Sr$_{4}$SbCl$_{5}$ (space group Immm) | GGA-PBEsol (remark: doubtful) | average ε$_{∞}$: 4.140 | long-wavelength refractive index n$_{∞}$ averaged over polarisation directions: 2.035
RbLi6NpO6 (space group R-3m) | r²SCAN+U | magnitude of the Li quadrupole coupling constant: 0.220 MHz | highest zero-field quadrupole resonance frequency of the Li nuclei: 0.111 MHz | electric field gradient V$_{zz}$ at O: 1.14 ×10²¹ V/m² | oxygen electric field gradient (EFG) asymmetry parameter: 0.42 | magnitude of the O quadrupole coupling constant: 0.704 MHz | highest zero-field quadrupole resonance frequency of the O nuclei: 0.205 MHz
rock-salt NaCl (space group Fm-3m), n-type carriers | r²SCAN with spin–orbit coupling | absolute Seebeck coefficient S(T = 900 K) at doping level N = 1e+18 cm⁻³: -521 μV K⁻¹ | absolute Seebeck coefficient S(T = 900 K) at doping level N = 1e+19 cm⁻³: -325 μV K⁻¹ | absolute Seebeck coefficient S(T = 900 K) at doping level N = 1e+20 cm⁻³: -145 μV K⁻¹
LaNi$_{4}$Ga$_{8}$ (space group I4/mmm) | r²SCAN | DOS(E$_{F}$): 0.36 per eV per atom